Simulation summary

At the r2SCAN+SOC level, holes in trigonal MgCd2O3 (space group P-3m1, #164) (remark: The undoped crystal's own electrons and holes change the coefficient by 10 μV/K or more up to 10¹⁸ per cm³ at 900 K, and the second set's often at heavier doping and lower temperature too. Those values hang on the gap, and on giving electrons and holes the same relaxation time. r2SCAN usually makes a gap too narrow. HSE06 gives these bands a gap of 2.08 eV) shows a maximum power factor divided by relaxation time at room temperature of 84 ×10¹⁰ W/(m K² s), a maximum power factor divided by relaxation time at 600 K of 130 ×10¹⁰ W/(m K² s) and a maximum power factor divided by relaxation time at 900 K of 150 ×10¹⁰ W/(m K² s).
According to r2SCAN+rVV10, MgCdIn2Cl6 (space group P4mm) has a CBM effective mass of 0.39 mₑ.
At the r²SCAN level, In5GaP3Sb3 (space group P3m1) (-1.2% uniaxial strain along [0001]) shows a mean atomic volume of 29.1 Å³ per atom.
At the r²SCAN level, tetragonal Mn5Co (space group P4/mmm, #123) shows a Mn 3d electron count per atom (filled states) of 5.6, a mean energy of the filled manganese 3d states measured from the Fermi level of -3.13 eV, a Co 3d electron count per atom (filled states) of 7.9 and a mean energy of the filled cobalt 3d states measured from the Fermi level of -2.04 eV.
At the r²SCAN level, orthorhombic Y3Ag4Ge2Si2 (space group Immm, #71) shows a DOS(EF) of 0.20 per eV per atom.
When AlP (F-43m) is measured, the formation enthalpy is -166.5 kJ/mol (single crystal, 298 K). According to HSE06, wurtzite AlP (space group P6_3mc, #186) has a ΔHf of -0.73 eV per atom.
According to r2SCAN+rVV10, triclinic C15H16ClNO2S (space group P-1, #2) has an energy separation ΔE to the next valence band of 0.00 eV.
At the r2SCAN+rVV10 level, rhombohedral Cs6OCl4 (space group R-3c, #167) shows a mean Cs on-site force constant of 33 N/m, a mean O on-site force constant of 49 N/m and a mean Cl on-site force constant of 26 N/m.